DFT results

r2SCAN meta-GGA gives Li3Ba2NbN4 (C2/c) a shortest Nb–N bond length of 1.95 Å, a shortest Li–N bond length of 1.99 Å and a shortest Ba–N bond length of 2.78 Å.